DFT results

Task: estimate the r²SCAN result for ScHfNb [P4/nmm].
Answer: small-sphere absorption in water over the 400–700 nm range 18 μm²/μm³ and small-sphere absorption in water over the 700–1350 nm range 4.9 μm²/μm³

Q: What does r2SCAN+U give for CeU2O6 [Immm]?
A: The small-sphere absorption in water over the 400–700 nm range is 2.2 μm²/μm³ and the small-sphere absorption in water over the 700–1350 nm range is 3.4 μm²/μm³.

Task: estimate the r²SCAN result for AgGeTm [P-62m, hexagonal].
Answer: small-sphere absorption in water over the 400–700 nm range 11 μm²/μm³ and small-sphere absorption in water over the 700–1350 nm range 3.6 μm²/μm³

Task: estimate the r²SCAN result for Au₄ScSi₂ [Cmmm, orthorhombic].
Answer: small-sphere absorption in water over the 400–700 nm range 16 μm²/μm³ and small-sphere absorption in water over the 700–1350 nm range 5.6 μm²/μm³

Q: What does r²SCAN give for Mg6Pd2Au [P-3m1]?
A: The small-sphere absorption in water over the 400–700 nm range is 21 μm²/μm³ and the small-sphere absorption in water over the 700–1350 nm range is 3.2 μm²/μm³.

Task: estimate the r²SCAN result for Hf₆N [P-31m, trigonal].
Answer: small-sphere absorption in water over the 400–700 nm range 13 μm²/μm³ and small-sphere absorption in water over the 700–1350 nm range 5.0 μm²/μm³

Q: What does r²SCAN give for B₂Pt₈Si [C2/m, monoclinic]?
A: The small-sphere absorption in water over the 400–700 nm range is 15 μm²/μm³ and the small-sphere absorption in water over the 700–1350 nm range is 4.8 μm²/μm³.

Task: estimate the r²SCAN result for Ir₄Ta₃V [P2/m, monoclinic].
Answer: small-sphere absorption in water over the 400–700 nm range 8.5 μm²/μm³ and small-sphere absorption in water over the 700–1350 nm range 6.5 μm²/μm³

Task: estimate the r²SCAN result for Fe₃ScSi₂ [P6/mmm, hexagonal].
Answer: small-sphere absorption in water over the 400–700 nm range 15 μm²/μm³ and small-sphere absorption in water over the 700–1350 nm range 4.3 μm²/μm³

Q: What does r²SCAN give for FePt₃ [P6₃/mmc, hexagonal]?
A: The small-sphere absorption in water over the 400–700 nm range is 9.9 μm²/μm³ and the small-sphere absorption in water over the 700–1350 nm range is 3.6 μm²/μm³.

Q: What does r²SCAN give for Ag₃Mg₄Rh₂ [P-3m1, trigonal]?
A: The small-sphere absorption in water over the 400–700 nm range is 25 μm²/μm³ and the small-sphere absorption in water over the 700–1350 nm range is 4.2 μm²/μm³.

Q: What does r²SCAN give for LaCuGeN [P4/nmm]?
A: The small-sphere absorption in water over the 400–700 nm range is 18 μm²/μm³ and the small-sphere absorption in water over the 700–1350 nm range is 10 μm²/μm³.

Task: estimate the r²SCAN result for GaP₂Se₃Y₆ [C2/m, monoclinic].
Answer: small-sphere absorption in water over the 400–700 nm range 16 μm²/μm³ and small-sphere absorption in water over the 700–1350 nm range 12 μm²/μm³

Q: What does r2SCAN+rVV10 give for Sr3CaY3Se8 [R-3m]?
A: The small-sphere absorption in water over the 400–700 nm range is 0.80 μm²/μm³ and the small-sphere absorption in water over the 700–1350 nm range is 3.7 μm²/μm³.

Q: What does r²SCAN give for As₂La₂O₂PdRh [P-4m2, tetragonal]?
A: The small-sphere absorption in water over the 400–700 nm range is 12 μm²/μm³ and the small-sphere absorption in water over the 700–1350 nm range is 14 μm²/μm³.

Q: What does r²SCAN give for AgAuZn [P-6m2, hexagonal]?
A: The small-sphere absorption in water over the 400–700 nm range is 25 μm²/μm³ and the small-sphere absorption in water over the 700–1350 nm range is 2.5 μm²/μm³.

Q: What does r²SCAN give for Ba₆Mg₅Sr [Immm, orthorhombic]?
A: The small-sphere absorption in water over the 400–700 nm range is 32 μm²/μm³ and the small-sphere absorption in water over the 700–1350 nm range is 9.0 μm²/μm³.

Q: What does r2SCAN+rVV10 give for In₃Se [Imma, orthorhombic]?
A: The small-sphere absorption in water over the 400–700 nm range is 14 μm²/μm³ and the small-sphere absorption in water over the 700–1350 nm range is 5.3 μm²/μm³.

Q: What does r²SCAN give for Be₄TcTi [F-43m, cubic]?
A: The small-sphere absorption in water over the 400–700 nm range is 7.8 μm²/μm³ and the small-sphere absorption in water over the 700–1350 nm range is 3.2 μm²/μm³.

Q: What does r²SCAN give for Sr2Pd6SnP [R-3m]?
A: The small-sphere absorption in water over the 400–700 nm range is 22 μm²/μm³ and the small-sphere absorption in water over the 700–1350 nm range is 7.9 μm²/μm³.

Q: What does r²SCAN give for Sc3TiPt12 [P4/mmm]?
A: The small-sphere absorption in water over the 400–700 nm range is 7.3 μm²/μm³ and the small-sphere absorption in water over the 700–1350 nm range is 3.1 μm²/μm³.

Task: estimate the r²SCAN result for AlHf₄Si₄ [C2/m, monoclinic].
Answer: small-sphere absorption in water over the 400–700 nm range 12 μm²/μm³ and small-sphere absorption in water over the 700–1350 nm range 4.7 μm²/μm³

Task: estimate the r²SCAN result for GeNbRu₂ [I4/mmm, tetragonal].
Answer: small-sphere absorption in water over the 400–700 nm range 5.3 μm²/μm³ and small-sphere absorption in water over the 700–1350 nm range 3.0 μm²/μm³

Q: What does r²SCAN give for TiFe5 [Cmmm]?
A: The small-sphere absorption in water over the 400–700 nm range is 12 μm²/μm³ and the small-sphere absorption in water over the 700–1350 nm range is 5.0 μm²/μm³.

Task: estimate the r²SCAN result for CaMg4 [Immm].
Answer: small-sphere absorption in water over the 400–700 nm range 14 μm²/μm³ and small-sphere absorption in water over the 700–1350 nm range 3.0 μm²/μm³

Task: estimate the r²SCAN result for Be₂CdZr₂ [Cmmm, orthorhombic].
Answer: small-sphere absorption in water over the 400–700 nm range 17 μm²/μm³ and small-sphere absorption in water over the 700–1350 nm range 6.0 μm²/μm³

Task: estimate the r²SCAN result for AlHf₂Pt₉ [P4/mmm, tetragonal].
Answer: small-sphere absorption in water over the 400–700 nm range 8.0 μm²/μm³ and small-sphere absorption in water over the 700–1350 nm range 2.6 μm²/μm³

Task: estimate the r²SCAN result for CoFePd₄ [P4/mmm, tetragonal].
Answer: small-sphere absorption in water over the 400–700 nm range 15 μm²/μm³ and small-sphere absorption in water over the 700–1350 nm range 4.1 μm²/μm³

Q: What does r²SCAN give for Ca₃Ge₄Ni₄ [I-43m, cubic]?
A: The small-sphere absorption in water over the 400–700 nm range is 19 μm²/μm³ and the small-sphere absorption in water over the 700–1350 nm range is 5.3 μm²/μm³.

Task: estimate the r²SCAN result for Ba₂In₃La [Cmmm, orthorhombic].
Answer: small-sphere absorption in water over the 400–700 nm range 26 μm²/μm³ and small-sphere absorption in water over the 700–1350 nm range 5.3 μm²/μm³

Task: estimate the r²SCAN result for CuGeNb [Pnma, orthorhombic].
Answer: small-sphere absorption in water over the 400–700 nm range 12 μm²/μm³ and small-sphere absorption in water over the 700–1350 nm range 5.0 μm²/μm³

Q: What does r²SCAN give for La2Pt4AgSn3 [P-4m2]?
A: The small-sphere absorption in water over the 400–700 nm range is 20 μm²/μm³ and the small-sphere absorption in water over the 700–1350 nm range is 7.5 μm²/μm³.